Crystal & Space group & Method & Remark & Formation enthalpy [eV atom⁻¹] \\
\hline
Y₃SiC & No. 221 & LDA & - & -0.6 \\
GaAl3As4 & Pmm2 & PET-MAD-S 1.6 (machine-learned potential) & - & -0.6 \\
InGaAl4Sb4As2 & Cm & PBEsol & - & -0.2 \\
Lu₂Ta₂O₇Cl₂ & No. 12 & r2SCAN & - & -3.2 \\
V2CoRhGe2 & Pm & r2SCAN & - & -0.4 \\
PrPdGa & No. 62 & r2SCAN & - & -0.9 \\
TiPoO₄ & No. 36 & r²SCANh & - & -2.2 \\
GdNiSb & No. 216 & r2SCAN & - & -0.9 \\
V₅Ge₂B & No. 140 & r2SCAN & - & -0.5 \\
Y₄ZrNi₂₅ & No. 65 & r2SCAN & - & -0.3 \\
Sc₂RhGeSi & No. 12 & HSE06 & doubtful: it includes the strain energy of another functional's geometry & -1.1 \\
VAg₃Au₁₂ & No. 123 & r2SCAN & - & -0.1 \\